Simulation summary

crystal & symmetry & functional & result \\
\hline
NaLiZnGeO4 & I-4 & r²SCAN+rVV10 & unit cell volume (16 atoms) 187.4 Å³ \\
orthorhombic mercuric sulfate (HgSO4) & Pmn2_1 & r²SCAN & unit-cell volume 154.0 Å³; number of formula units Z 2 \\
tetragonal B2NAs & P-4m2 & r²SCAN+rVV10 & volume of the unit cell 38.15 Å³; number of atoms in the cell 4 \\
MgCdSSe & R3m & PBEsol+D3 & conventional cell volume (hexagonal axes) 294.6 Å³; number of formula units Z 3 \\